Simulation summary

When tetragonal SbScSe (space group P4/nmm) is calculated with N12, the cell volume per atom is 22.6 Å³/atom.
We ran r²SCAN on orthorhombic Al2O5V (space group Pnnm) and found that its site magnetic moment (max.) is 0.72 μ_B, its magnetization is 0.00 T and its FM stabilisation energy against the most favourable competing order is -3 meV per magnetic atom.
We ran r²SCAN on Sc2SbSe (space group Pnma) and found that its volume-normalized absorption cross section of a small nanosphere in water (400–700 nm) is 13 μm²/μm³ and its volume-normalized absorption cross section of a small nanosphere in water (700–1350 nm) is 9.2 μm²/μm³.
When wolframite-type gallium tantalate (uniaxial [100] strain of -1%) is calculated with r²SCAN, the cell volume per atom is 10.6 Å³/atom.
When a Cd_{Sc} center in NiAs-type scandium monotelluride (space group P6_3/mmc) (1 of 24 replaced) is calculated with OFR2 (remark: doubtful: it includes the strain energy of another functional's geometry), the substitution energy is 1.92 eV.
We ran r²SCAN+U on ZnFeF5·2H2O (space group Imma) and found that its O-site V_zz is -16.6 ×10²¹ V/m², its (V_xx − V_yy)/V_zz at the O site is 0.53, its unsigned quadrupole coupling constant (QCC) of O is 10.3 MHz, its maximum oxygen nuclear quadrupole resonance (NQR) frequency is 2.94 MHz, its H-site V_zz is 3.75 ×10²¹ V/m² and its (V_xx − V_yy)/V_zz at the H site is 0.15.
When orthorhombic N4P2Sn (space group Cmm2) is calculated with r²SCAN, the phonon free energy at 50 K is 103 meV atom⁻¹, the phonon free energy at 100 K is 102 meV atom⁻¹, the phonon free energy at 200 K is 95 meV atom⁻¹, the phonon free energy at 298 K is 84 meV atom⁻¹, the phonon free energy at 600 K is 19 meV atom⁻¹ and the phonon free energy at 1000 K is -117 meV atom⁻¹.
When BeCdSi2Bi4 (space group I-4) is calculated with HSE, the formation energy from the elements is 0.26 eV atom⁻¹.
When orthorhombic Cl7KNa2Sn2 (space group Imm2) is calculated with r²SCAN+rVV10, the unsigned quadrupole coupling constant (QCC) of Na is 0.672 MHz, the maximum sodium nuclear quadrupole resonance (NQR) frequency is 0.348 MHz, the Sn-site V_zz is -8.14 ×10²¹ V/m² and the (V_xx − V_yy)/V_zz at the Sn site is 0.02.
When a Te_{P} center in hexagonal AsHfPTi (space group P6_3mc) (1 of 8 replaced) is calculated with r²SCAN, the DOS within ~0.4 eV of E_F is 0.370 states/eV per atom.
When monoclinic scandium metaphosphate (space group Cc) (temperature: 300 K) is calculated with r²SCAN, the third- to second-order force ratio F_3/F_2 in percent at classical thermal displacements is 13.
When monoclinic InSe3V (space group P2_1/m) is calculated with r²SCAN, the In-site V_zz is -13.7 ×10²¹ V/m², the (V_xx − V_yy)/V_zz at the In site is 0.12, the unsigned quadrupole coupling constant (QCC) of In is 256 MHz, the maximum indium nuclear quadrupole resonance (NQR) frequency is 42.7 MHz, the V-site V_zz is 4.34 ×10²¹ V/m² and the (V_xx − V_yy)/V_zz at the V site is 0.14.